Calculated properties

Within r2SCAN+U, sigma-dinickel diphosphate [P2_1/c] is found to have a bulk modulus of 137 GPa.
Within r2SCAN, CdMgCa2Sr2P4 [Cm] is found to have a lattice constant a of 16.70 Å, a lattice constant b of 4.273 Å, a lattice constant c of 7.011 Å, a density of 3.426 g/cm³, a mean distance to the nearest neighbour of 2.748 Å and a β of the conventional cell of 90.18 °.
BaZrAu2Ga2 [Amm2] was studied in BEEF-vdW, where its density of states within about 0.4 eV of the Fermi level equals 0.480 states/eV per atom.
CaCu5-type Ni5Y was studied in r2SCAN, where its colour CIELAB (L*) equals 82, its colour CIELAB (a*) equals 1, its colour CIELAB (b*) equals 0.00 and its colour CIELAB (C*) equals 1.
Y2ThGe4Si8O4 [R-3m] was studied in r2SCAN, where its bulk modulus equals 104 GPa.
MgBe3Se4 [P-43m] was studied in mBEEF, where its electron effective mass equals 0.42 m_e.
Within r2SCAN, Mg2Li2SbAs [P4mm] is found to have a hole mass (harmonic mean over directions) of 0.405 m_e.
Within r2SCAN+rVV10, BaZr2Se4 [Cmcm] is found to have an electrons per atom (filled shells, Ba 5p) of 6.0, a band centre from the Fermi level (filled shells, Ba 5p) of -14.05 eV, an electrons per atom (filled shells, Zr 4d) of 2.9, an electrons per atom (filled shells, Se 4p) of 4.8 and a band centre from the Fermi level (filled shells, Se 4p) of -4.14 eV.
Within HSE06 with spin-orbit coupling where it matters, averaged at 300 K, over all directions, CdHgSeS [R3m] is found to have a mean hole mass in HSE06 of 0.42 mₑ.
Te2SO7 [Pmn2_1] was studied in HSE06+D3, where its formation energy equals -1.2 eV/atom.
Ca3PuO6 [R-3] was studied in r2SCAN, where its energy above hull equals 0.0 meV/atom, its cohesive energy equals 5.80 eV/atom, its density equals 5.09 g/cm³ and its formation energy with spin-orbit coupling equals -3.200 eV/atom.
Within r2SCAN+rVV10, Tl2BaThSe4 [P2/m] is found to have a hole mass (at 2° from the normal to the ab plane) of 0.28 m_e, a hole mass (along b) of 0.43 m_e and a hole mass (at 2° from a) of 0.74 m_e.
Ni2Pt9Au intermetallic [P4/mmm] was studied in r2SCAN, where its volume equals 15 Å³/atom.
Within r2SCAN, Fe4Co5 intermetallic [I4/mmm] is found to have a permittivity at 633 nm (ε2) of 16.
Within r2SCAN, a sodium/indium arsenide (110) Schottky contact is found to have an interface energy of -0.962 J/m².
cubic barium sulfide (100) deposited on orthorhombic magnesium dititanate (110) was studied in r2SCAN+rVV10, where its work of separation equals 0.647 J/m², its shortest distance across equals 2.47 Å and its interface dipole equals -0.780 eV.
The (10-2) surface of U2V2O11 [P21/c] was studied in HSE06, as a correction to r2SCAN (remark: about 1.0 eV more on a face of like energy), where its surface electron affinity by HSE06 equals 4.22 eV and its surface ionisation energy by HSE06 equals 8.61 eV.
Cu4PtO5 [P2/m] (at 300 K) was studied in r2SCAN, where its frequency below which heat is carried (50%) equals 67 cm-1 and its frequency below which heat is carried (90%) equals 164 cm-1.
Within r2SCAN + SOC, CaRhIn4 intermetallic [Pmma] (remark: The undoped crystal's own electrons and holes change the coefficient by 10 μV/K or more up to 10²¹ per cm³ at 300 K, up to 10²¹ at 600 K and up to 10²¹ at 900 K, and the second set's often at heavier doping and lower temperature too. Those values, of which some even have their sign reversed, hang on the overlap, and on giving electrons and holes the same relaxation time. HSE06 gives these bands no gap) is found to have a undoped conductivity over relaxation time (a, 300 K) of 160 ×10¹⁸ per Ω m s, a undoped conductivity over relaxation time (a, 600 K) of 170 ×10¹⁸ per Ω m s, a undoped conductivity over relaxation time (a, 900 K) of 170 ×10¹⁸ per Ω m s, a undoped conductivity over relaxation time (b, 300 K) of 390 ×10¹⁸ per Ω m s, a undoped conductivity over relaxation time (b, 600 K) of 390 ×10¹⁸ per Ω m s and a undoped conductivity over relaxation time (b, 900 K) of 380 ×10¹⁸ per Ω m s.
Within r2SCAN, YAl7N8 (yttrium aluminum nitride) [Cm] is found to have a volume of 11 Å³/atom.
Within r2SCAN, ScHf3Si4 (scandium hafnium silicide) [Pm] is found to have a magnetic moment of 0.0 μB/atom.
Al4CoB2O10 [P2_1/c] was studied in r2SCAN+U (remark: without LO-TO splitting), where its highest zone-center phonon equals 1070 cm-1.
A neutral lithium-on-lanthanum antisite defect in double perovskite RuLa2LiO6 (40-atom simulation cell, with respect to the elemental phases) was studied in r2SCAN+D3(BJ) (remark: not the ground state; doubtful: it includes the strain energy of another functional's geometry), where its formation energy equals 7.9 eV.
Within r2SCAN, NbNiAs2 (niobium nickel arsenide) [Pnma] is found to have a resistivity times mean free path along worst axis of 30.7 ×10⁻¹⁶ Ω m².
Within HSE06, CsK3Cd2Sn2 [Pm] is found to have a calculated least direct gap of 0.70 eV, a calculated band gap with spin-orbit coupling of 0.43 eV and a calculated least direct gap with spin-orbit coupling of 0.70 eV.
Within HSE06, Hg2Pt3SnS6 (mercury platinum tin sulfide) [P-3m1] is found to have a calculated band gap with spin-orbit coupling of 0.00 eV.
K2SrFeO4 (potassium strontium iron oxide) [I-4] was studied in HSE06, where its calculated band gap equals 3.1 eV.
phosphophyllite (Zn2Fe(PO4)2·4H2O) was studied in r2SCAN+U, where its field gradient Vzz (P) equals 2.22 ×10²¹ V/m² and its field gradient's asymmetry (P) equals 0.39.
Within r2SCAN, ZrAgZn14 intermetallic [Amm2] is found to have a calculated band gap of 0.0 eV.
The (011) surface of Li3AuS2 (lithium gold sulfide) [Ibam] (half a plane of Li termination above S) was studied in r2SCAN, where its mean surface energy equals 0.58 J/m² and its mean tensile surface stress averaged over directions equals 0.0 N/m.
Within r2SCAN+rVV10, bcc chromium(110) deposited on tetragonal hafnium oxide (100) is found to have a shortest distance across of 2.07 Å and an interface dipole of 2.80 eV.
Within r2SCAN+U, K3LiPu2O9 (potassium lithium plutonium oxide) [P-3m1] is found to have a magnetic moment of 0.0 μB/atom.